DFT results

Crystal; Symmetry; System; measured; Method; DMFT bandgap Eg in the PM phase [eV]; Effective mass enhancement from dynamical mean-field theory; Sommerfeld parameter γ per f.u. in dynamical mean-field theory (DMFT) [mJ/(mol K²)]; Largest PM-state long-lived site magnetic moment along one axis calculated with DMFT [μB]; Largest unscreened (instantaneous) local moment along one axis within DMFT [μB]
cobalt silicide CoSi; P21/c, #14; double counting: fixed, bands: r2scan, kelvin: 600; CoSi (B20, P213): Sommerfeld coefficient = 1.1 mJ/(mol K²); r²SCAN+DMFT at 600 K with a fixed double counting, paramagnetic; 0.0; 1.23; 0.6; 0.03; 1.28